r²SCAN+rVV10 gives C17H15NNiO5S (P-1, no. 2) an average net Bader charge per N atom of -1.32 e, an average net Bader charge per H atom of 0.07 e, an average net Bader charge per Ni atom of 1.28 e, an average net Bader charge per C atom of 0.29 e, an average net Bader charge per O atom of -1.22 e and an average net Bader charge per S atom of 0.19 e.